Computed values

When the Ni-Cu-Au-Sn compound Ni2CuAuSn8 (space group I4/mmm) is calculated with HISS, the cell volume V (24 atoms) is 517.9 Å³.
We ran r²SCAN on the Cu-Au-Sn compound CuAuSn (space group I4/mmm) and found that its cell volume V (12 atoms) is 217.1 Å³.